Calculated properties

We ran MS-PBEl on Fe2InGa3Se8 (space group C2) (spins alternating (001) planes) (remark: doubtful: it includes the strain energy of another functional's geometry) and found that its ΔE relative to the FM-initialized calculation is -14.93 meV per Fe atom.